{"compound": "Fe5Pt2PdNi2", "space_group": "Pmmm", "system": "(110) surface, 4.3 Å film", "method": "HSE12s", "theoretical band gap E_g [eV]": 0.0}
{"compound": "orthorhombic La4NiSn3", "space_group": "Pmm2, #25", "method": "r²SCAN", "La 5d electron count per atom (filled states)": 2.1, "barycentre of the filled part of the La 5d band referenced to the Fermi energy [eV]": -1.59, "La 4f electron count per atom (filled states)": 0.1, "barycentre of the filled part of the La 4f band referenced to the Fermi energy [eV]": -1.24, "Ni 3d electron count per atom (filled states)": 8.9, "barycentre of the filled part of the Ni 3d band referenced to the Fermi energy [eV]": -1.47}
{"compound": "trigonal La2Au4SnSb", "space_group": "P-3m1, #164", "method": "r²SCAN", "ε′(633 nm)": -4.4, "dielectric loss factor ε″ at 633 nm wavelength": 18}
{"compound": "amorphous Al0.5La0.5O0.91N0.39 on GaN", "method": "r²SCAN", "remark": "a learned potential made the glass", "dielectric layer mass density [g/cm3]": 4.838, "optical dielectric constant of the insulator": 4.087}